compound	symmetry	system	theory	theoretical surface bandgap Eg [eV]
Ag2SrGeF8	P2/m, monoclinic	(101) surface, F termination above F	DFT (r2SCAN)	2.19